Computed values

crystal  symmetry  theory  energy of formation [eV/atom]
LuTaO4  I41/a  PBEsol  -3.3
BeLiP  F-43m  r2SCAN+rVV10  -0.6
BBiCrPTe6  R3  r2SCAN+rVV10  -0.2
Sn5AsTe4  I4  r2SCAN+rVV10  -0.2
BO3RbSr  P63/mmc  r2SCAN  -2.7
Cs2SeCl4Br2  I4/mmm  PET-OMat-S+D3(BJ) (machine-learned potential)  -1.4
AgLa3Ni  C2/m  r2SCAN  -0.2
N2NiY2  I4/mmm  PBEsol  -1.4
As2BaZn2  Fddd  r2SCAN+rVV10  -0.8
C6HfMoSi4  Pmm2  PBEsol  0.0
Co4InMn2Sn  R-3m  r2SCAN  0.0
LiTlHg2Br6  C2/c  r2SCAN+rVV10  -0.8